Calculated properties

InAuTe₂, two-dimensional crystal by vdW-DF-C09 -> ionization energy 5.71 eV
CdAlSbTe (Pmn21) by DD-r2SCANH with spin-orbit coupling -> calculated band gap 1.78 eV
triclinic SnFeF₄ (P1̄) by r2SCAN+U -> Neel temperature 27 K, mean field temperature 47 K, Curie Weiss temperature -48 K, magnon bandwidth 6.1 meV, fastest magnon speed 2.5 km/s, slowest magnon speed 1.0 km/s
rhombohedral SnSrS₃ (R3̄) by DFT (PBEsol) (remark: without LO-TO splitting) -> highest zone-center phonon frequency 321 cm-1